Simulation summary

We ran r2SCAN+U+rVV10 on LiWCl6 (space group No. 1) and found that its magnetisation is 0.031 T.
We ran HISS+SOC on MgSbO3 (space group R-3) (on the lattice of MgBiO3) and found that its calculated band gap is 3.0 eV.
When a neutral Se vacancy in LaMo6Se8 (space group R-3) (site 6c at 0 0 0.24, Se-rich) is calculated with r2SCAN meta-GGA, the unrelaxed formation energy is 3.04 eV.
We ran r2SCAN + spin-orbit coupling on holes in SrSn3Te4 (space group P4/mmm) (remark: The undoped crystal's own electrons and holes change the coefficient by 10 μV/K or more up to 10¹⁸ per cm³ at 600 K and up to 10¹⁹ at 900 K, and the second set's often at heavier doping and lower temperature too. Those values hang on the gap, and on giving electrons and holes the same relaxation time. r2SCAN usually makes a gap too narrow. HSE06 gives these bands a gap of 0.29 eV) and found that its Seebeck coefficient at 900 K (doping 1e+18 per cm³) is 86 μV/K, its Seebeck coefficient at 900 K (doping 1e+19 per cm³) is 200 μV/K, its Seebeck coefficient at 900 K (doping 1e+20 per cm³) is 179 μV/K and its Seebeck coefficient at 900 K (doping 1e+21 per cm³) is 80 μV/K.